Calculated properties

Calculations on n-type carriers in ScInS2 in R3m with HSE06 with spin–orbit coupling yield a maximum PF/τ at 300 K of 23 ×10¹⁰ W/(m K² s), a maximum PF/τ at 600 K of 61 ×10¹⁰ W/(m K² s) and a maximum PF/τ at 900 K of 91 ×10¹⁰ W/(m K² s).